Computed values

We ran r²SCAN on MnAl (R-3m, No. 166) and found that its net magnetic moment is 0.00 μB/atom.

When damiaoite (PtIn₂) is calculated with revTPSS, the net magnetic moment is 0.00 μB/atom.